Zr3AuO (#123) by DFT (r2SCAN) -> unit cell volume 86.60 Å³, number of formula units Z 1, volume per atom 17.32 Å³
Pd3InAs3 (#31) by r²SCAN+rVV10 -> unit cell volume (42 atoms) 757.3 Å³, volume per atom 18.03 Å³
high-pressure hexagonal dilithium carbonate by PET-MAD-S 1.6 (machine-learned potential) -> unit cell volume (Z = 2) 96.26 Å³
ZrVP (#139) by DFT (r2SCAN) -> unit cell volume (Z = 4) 186.0 Å³
MnFe3Ni8 (#69) by DFT (r2SCAN) -> unit cell volume (Z = 4) 535.5 Å³
Sr5Cu2O8 (#139) by r²SCAN+U -> unit cell volume 424.5 Å³, number of formula units Z 2, volume per atom 14.15 Å³
Li3Ru (#194) by MACE-MPA-0 (machine-learned potential) -> unit cell volume 114.3 Å³, number of atoms in the cell 8
Cr4O2SeS (#6) by DFT (r2SCAN) -> unit cell volume 118.1 Å³, number of atoms in the cell 8, volume per atom 14.76 Å³
Li2Ba2SbBi (#187) by hybrid DFT (HSE06) -> unit cell volume (6 atoms) 195.1 Å³, volume per atom 32.51 Å³
Sr5CaGe2O2 (#139) by MACE-MPA-0 (machine-learned potential) -> unit cell volume 500.0 Å³, number of atoms in the cell 20, volume per atom 25.00 Å³
Y4Ni11In20 (#12) by DFT (r2SCAN) -> unit cell volume (70 atoms) 1318 Å³
UNTe (#129) by r²SCAN+D3(BJ) -> unit cell volume 122.0 Å³, number of atoms in the cell 6